HgZn₃S₃Te [P3m1, #156] was studied in PET-OMat-S (machine-learned potential), where its unit cell volume equals 192.9 Å³ and its number of formula units Z equals 1.

Within DFT-r2SCAN, AgAlSe₂ [P3m1, #156] is found to have a unit cell volume (4 atoms) of 85.61 Å³ and a volume per atom of 21.40 Å³.

Mg3SnSTe3 [Cm] was studied in WC, where its unit cell volume equals 412.0 Å³ and its number of atoms in the cell equals 16.

Within DFT-r2SCAN, CaCu₅ [P6/mmm, #191] is found to have a unit cell volume (Z = 1) of 88.97 Å³.

half-Heusler TiPtGe was studied in DFT (LDA), where its unit cell volume equals 204.3 Å³, its number of atoms in the cell equals 12 and its volume per atom equals 17.02 Å³.

Within DFT-r2SCAN, TaW₂Ge [P4/nmm, #129] is found to have a unit cell volume of 129.3 Å³ and a number of atoms in the cell of 8.

NaB [P6₃/mmc, #194] was studied in optB88-vdW, where its unit cell volume equals 59.75 Å³ and its number of formula units Z equals 2.

NbV4Co [F-43m] was studied in DFT-HSE06 (remark: doubtful), where its unit cell volume (24 atoms) equals 338.0 Å³.